First-principles data

[r²SCAN] Zn2Cu4Sc (space group I4/mmm): dip position in the reflection spectrum = 440 nm, reflectance at the dip minimum = 45 %
[r²SCAN] AuPd2Nb (space group Pm): dip position in the reflection spectrum = 430 nm, reflectance at the dip minimum = 53 %
[r²SCAN] Zn4Au3Mn (space group I4/mmm): dip position in the reflection spectrum = 600 nm, reflectance at the dip minimum = 56 %
[r²SCAN] AgHfY2 (space group P4/mmm): dip position in the reflection spectrum = 410 nm, reflectance at the dip minimum = 45 %
[r²SCAN] La3B2N4 (space group Immm): dip position in the reflection spectrum = 740 nm, reflectance at the dip minimum = 19 %
[r²SCAN] ZrSc2La (space group Pmmm): dip position in the reflection spectrum = 450 nm, reflectance at the dip minimum = 55 %
[r²SCAN] Sn3AgMg4Ba2 (space group P-4m2): dip position in the reflection spectrum = 570 nm, reflectance at the dip minimum = 42 %
[r²SCAN] CuRh2Sb (space group Fm-3m): dip position in the reflection spectrum = 440 nm, reflectance at the dip minimum = 37 %
[r²SCAN] CaCdGe (space group P-62m): dip position in the reflection spectrum = 400 nm, reflectance at the dip minimum = 53 %
[r2SCAN+rVV10] Pt2IrLa6Br3 (space group C2/m): dip position in the reflection spectrum = 490 nm, reflectance at the dip minimum = 24 %
[r²SCAN] GaNiMg2Ba (space group P4/mmm): dip position in the reflection spectrum = 720 nm, reflectance at the dip minimum = 42 %
[r2SCAN+rVV10] La4P2Cl3 (space group P-3m1): dip position in the reflection spectrum = 600 nm, reflectance at the dip minimum = 6 %
[r²SCAN] Ga3La2Ge (space group Fmmm): dip position in the reflection spectrum = 510 nm, reflectance at the dip minimum = 41 %
[r²SCAN] Pd2CaGe2 (space group I4/mmm): dip position in the reflection spectrum = 440 nm, reflectance at the dip minimum = 34 %
[r²SCAN] AlCu6Ge (space group Pmm2): dip position in the reflection spectrum = 560 nm, reflectance at the dip minimum = 42 %
[r2SCAN+rVV10] InAg3Ba2Sb4 (space group P-4m2): dip position in the reflection spectrum = 670 nm, reflectance at the dip minimum = 41 %
[r²SCAN] AgPdLa2 (space group P2_1/m): dip position in the reflection spectrum = 410 nm, reflectance at the dip minimum = 39 %
[r²SCAN] Al2GaZn8 (space group C2/m): dip position in the reflection spectrum = 540 nm, reflectance at the dip minimum = 75 %
[r²SCAN] TiVMo6 (space group P4/mmm): dip position in the reflection spectrum = 390 nm, reflectance at the dip minimum = 54 %
[r²SCAN] V4InAl (space group P4/mmm): dip position in the reflection spectrum = 690 nm, reflectance at the dip minimum = 50 %
[r²SCAN] Sn2InSr2 (space group P4/mnc): dip position in the reflection spectrum = 560 nm, reflectance at the dip minimum = 50 %
[r²SCAN] ScRuAuZn (space group Pmmm): dip position in the reflection spectrum = 440 nm, reflectance at the dip minimum = 51 %
[r²SCAN] IrRh2RuLa6 (space group R3): dip position in the reflection spectrum = 580 nm, reflectance at the dip minimum = 48 %
[r²SCAN] Pd2CaSbH (space group Cmcm): dip position in the reflection spectrum = 550 nm, reflectance at the dip minimum = 32 %
[r²SCAN] Mg5Sc (space group Cmmm): dip position in the reflection spectrum = 450 nm, reflectance at the dip minimum = 67 %
[r²SCAN] Mg3Rh2IrSn3 (space group P-62m): dip position in the reflection spectrum = 430 nm, reflectance at the dip minimum = 37 %
[r²SCAN] CrMnNi2 (space group I4/mmm): dip position in the reflection spectrum = 410 nm, reflectance at the dip minimum = 63 %
[r²SCAN] Sc8As3Se4S (space group R-3m): dip position in the reflection spectrum = 700 nm, reflectance at the dip minimum = 19 %
[r²SCAN] Pd2Rh4Zr2B (space group I4/mmm): dip position in the reflection spectrum = 580 nm, reflectance at the dip minimum = 53 %
[r²SCAN] CuNb3C (space group Cmcm): dip position in the reflection spectrum = 390 nm, reflectance at the dip minimum = 44 %
[r²SCAN] GaRu4Y5 (space group P4/mmm): dip position in the reflection spectrum = 450 nm, reflectance at the dip minimum = 40 %
[r²SCAN] InPd2Yb2 (space group P4/mbm): dip position in the reflection spectrum = 410 nm, reflectance at the dip minimum = 44 %